Simulation summary

With r²SCAN with spin–orbit coupling, we obtain for holes in La₃TaO₇ [Cmmm] a Seebeck coefficient α for a doping density of 1e+18/cm³ at 600 K of 794 uV/K, a Seebeck coefficient α for a doping density of 1e+19/cm³ at 600 K of 596 uV/K, a Seebeck coefficient α for a doping density of 1e+20/cm³ at 600 K of 398 uV/K and a Seebeck coefficient α for a doping density of 1e+21/cm³ at 600 K of 204 uV/K.
Calculations on n-type carriers in oxide argyrodite Li₆O(PO₄)Br with r²SCAN with spin–orbit coupling yield a Seebeck coefficient α for a doping density of 1e+18/cm³ at 600 K of -506 uV/K, a Seebeck coefficient α for a doping density of 1e+19/cm³ at 600 K of -310 uV/K and a Seebeck coefficient α for a doping density of 1e+20/cm³ at 600 K of -134 uV/K.
With r²SCAN with spin–orbit coupling, we obtain for holes in Ca₂Pd(PO₄)₂ [C2/m] (remark: The holes are so heavy that they may hop rather than move in bands, which the calculation assumes) a Seebeck coefficient α for a doping density of 1e+18/cm³ at 600 K of 800 uV/K, a Seebeck coefficient α for a doping density of 1e+19/cm³ at 600 K of 602 uV/K, a Seebeck coefficient α for a doping density of 1e+20/cm³ at 600 K of 403 uV/K and a Seebeck coefficient α for a doping density of 1e+21/cm³ at 600 K of 199 uV/K.
Calculations on holes in PbC₁₂N₄H₁₀Cl₂ [P1̄] with r²SCAN with spin–orbit coupling yield a Seebeck coefficient α for a doping density of 1e+18/cm³ at 600 K of 734 uV/K, a Seebeck coefficient α for a doping density of 1e+19/cm³ at 600 K of 536 uV/K, a Seebeck coefficient α for a doping density of 1e+20/cm³ at 600 K of 337 uV/K and a Seebeck coefficient α for a doping density of 1e+21/cm³ at 600 K of 131 uV/K.
With HSE06 with spin–orbit coupling, we obtain for n-type carriers in ScO₂ [C2/m] a Seebeck coefficient α for a doping density of 1e+18/cm³ at 600 K of -745 uV/K, a Seebeck coefficient α for a doping density of 1e+19/cm³ at 600 K of -546 uV/K, a Seebeck coefficient α for a doping density of 1e+20/cm³ at 600 K of -349 uV/K and a Seebeck coefficient α for a doping density of 1e+21/cm³ at 600 K of -157 uV/K.
Calculations on electrons in Zn2SnO4 [P4122] with r²SCAN with spin–orbit coupling yield a Seebeck coefficient α for a doping density of 1e+18/cm³ at 600 K of -403 uV/K, a Seebeck coefficient α for a doping density of 1e+19/cm³ at 600 K of -213 uV/K and a Seebeck coefficient α for a doping density of 1e+20/cm³ at 600 K of -70 uV/K.
With r²SCAN with spin–orbit coupling, we obtain for holes in Ag₂MgInF₇ weberite (remark: The holes are so heavy that they may hop rather than move in bands, which the calculation assumes) a Seebeck coefficient α for a doping density of 1e+18/cm³ at 600 K of 860 uV/K, a Seebeck coefficient α for a doping density of 1e+19/cm³ at 600 K of 661 uV/K, a Seebeck coefficient α for a doping density of 1e+20/cm³ at 600 K of 463 uV/K and a Seebeck coefficient α for a doping density of 1e+21/cm³ at 600 K of 261 uV/K.
Calculations on holes in ZnPdTeO₆ [P3̄1c] with HSE06 with spin–orbit coupling yield a Seebeck coefficient α for a doping density of 1e+18/cm³ at 600 K of 829 uV/K, a Seebeck coefficient α for a doping density of 1e+19/cm³ at 600 K of 631 uV/K, a Seebeck coefficient α for a doping density of 1e+20/cm³ at 600 K of 432 uV/K and a Seebeck coefficient α for a doping density of 1e+21/cm³ at 600 K of 233 uV/K.